According to PBEsol, harmonic, MnCaO2 (R-3m) has a PBEsol frequency of the most unstable phonon mode (negative, or 0 if no mode is unstable) of 0 cm⁻¹, a PBEsol highest phonon frequency ω_max of 535 cm⁻¹, a centroid of the PBEsol phonon density of states of 264 cm⁻¹, an upper bound over lower bound of the lowest phononic bandgap from DFT-PBEsol (taken as 1 without a gap) of 1, an E_ZPE from PBEsol phonons of 49.0 meV atom⁻¹ and a PBEsol vibrational entropy S_vib at 298 K of 95.6 J/(mol K).